Formula & Space group & Theory & Spectral reflectance R(λ) at 450 nm [%] & Spectral reflectance R(λ) at 550 nm [%] & Spectral reflectance R(λ) at 633 nm [%] & Spectral reflectance R(λ) at 650 nm [%] \\
\hline
ScRu4B4 & I41/acd & r2SCAN & 54 & 56 & 57 & 57 \\
Y$_3$Ag$_2$In$_3$ & P$\bar{6}$2m, no. 189 & r2SCAN & 43 & 48 & 60 & 62 \\
Sc$_2$Ni$_2$Zn & Immm, no. 71 & r2SCAN & 49 & 49 & 52 & 53 \\
Nb$_2$Pd & Fmmm, no. 69 & r2SCAN & 59 & 65 & 67 & 67 \\
ZrAu3 & Pmmn & r2SCAN & 41 & 50 & 53 & 54 \\
Ni$_3$Sb$_2$Se$_2$ & C2/m, no. 12 & r2SCAN & 49 & 53 & 54 & 54 \\
Y4Se3S2 & C2/m & r2SCAN+rVV10 & 14 & 7 & 8 & 13 \\
Pd$_2$Al & Pnma, no. 62 & r2SCAN & 51 & 62 & 64 & 65 \\
EuPt2 & Fd-3m & r2SCAN & 56 & 59 & 61 & 61 \\
Ti$_3$Nb$_3$Sb$_2$ & R32, no. 155 & r2SCAN & 53 & 57 & 57 & 57 \\
BaCo$_6$As$_4$ & I4/mmm, no. 139 & r2SCAN & 40 & 47 & 53 & 54 \\
La$_2$Se$_5$ & Cmcm, no. 63 & r2SCAN+rVV10 & 19 & 56 & 64 & 65 \\
Ir$_2$Zn$_2$Ga & P4/mbm, no. 127 & r2SCAN & 50 & 48 & 54 & 54 \\
ordered Ti$_2$Ga$_{2.5}$Al$_{0.5}$ & P4/m, no. 83 & r2SCAN & 49 & 49 & 52 & 52 \\
BaMgGa$_2$Al & I$\bar{4}$m2, no. 119 & r2SCAN & 58 & 54 & 55 & 55 \\
Ca$_2$Pd$_3$GaGe$_4$ & P$\bar{4}$m2, no. 115 & r2SCAN & 41 & 51 & 60 & 59 \\
Ti$_4$AgGa$_5$ & P4/mmm, no. 123 & r2SCAN & 48 & 48 & 52 & 53 \\
La$_4$MgZn$_2$ & R$\bar{3}$m, no. 166 & r2SCAN & 62 & 59 & 59 & 58 \\
Ti2TaC3 & Pnma & r2SCAN & 44 & 39 & 35 & 34 \\
Ti$_3$V$_2$Si$_3$ & P6$_3$/mcm, no. 193 & r2SCAN & 50 & 52 & 58 & 59 \\
ZrIr$_2$Si$_2$ & I4/mmm, no. 139 & r2SCAN & 42 & 49 & 51 & 51 \\
LaMg$_2$Bi$_2$ & P$\bar{3}$m1, no. 164 & r2SCAN+rVV10 & 41 & 43 & 40 & 38 \\
LaYAl$_2$ & Fm$\bar{3}$m, no. 225 & r2SCAN & 62 & 60 & 63 & 64 \\
Ti2Pd4Pt & C2/m & r2SCAN & 59 & 57 & 57 & 57 \\